First-principles data

Q: What does r2SCAN give for La2Ir4Sn3Sb in P-4m2?
A: The Sb 5p contribution to N(EF) in states per eV per Sb atom is 0.15.

As measured, SnO2 (rutile, P42/mnm) has a bulk modulus of 211.73 GPa (298 K, isothermal, Hill average from single-crystal constants, ultrasonic pulse).
Q: What does r2SCAN+rVV10 give for SnO2 in Pbcn?
A: The K0 is 199 GPa.

Q: What does r2SCAN+rVV10 give for Ba7AuSb2O2 in I4/mmm?
A: The average volume per atom is 34 Å³/atom.

Q: What does r2SCAN+rVV10 give for Ba8Pd3Ag in R-3m?
A: The resistivity–mean free path product along the worst axis is 41.2 ×10⁻¹⁶ Ω m² and the degree of transport spin polarisation is 43 %.

Q: What does PBEsol give for a neutral Va_Ag center in Sc4Ag2ZnAl in R-3m (32-atom cell)?
A: The electronic DOS in a window of about ±0.4 eV centered on the Fermi energy is 0.968 states/eV per atom.

Q: What does r2SCAN+rVV10 give for bismuthinite (Bi2S3) in Pnma (remark: the highest of several in any direction)?
A: The longitudinal-optical (LO) phonon frequency at the Brillouin zone center is 305 cm^-1.

Q: What does r2SCAN give for EuAt2·2H2O in C2/c?
A: The m(Eu) is 6.86 μ_B.

Q: What does r2SCAN+D3(BJ)-ATM give for Mg4InGaBi2N8 in Pm (remark: doubtful)?
A: The average electronic part of the relative permittivity is 6.927 and the zero-frequency electronic refractive index (directional average) is 2.632.

Task: estimate the r2SCAN with HSE06 band edges result for a Eu_Cu center in Cu2AlBSe4 in I-4 (site 2c at 0 0.5 0.25) (remark: further charges may be stable).
Answer: (+1/0) defect level above the top of the valence band 2.26 eV and donor ionization energy (+1/0) 0.38 eV

Task: estimate the r2SCAN result for La4Ni3Ge8 in Pmm2.
Answer: resistivity–mean free path product along the worst axis 76.3 ×10⁻¹⁶ Ω m²

Task: estimate the SevenNet-l3i5 (machine-learned potential) result for Nb3VPt8 in Immm.
Answer: formation energy -0.6 eV atom⁻¹

Task: estimate the r2SCAN result for Y4PtIn3 in P4/mmm.
Answer: average volume per atom 25 Å³/atom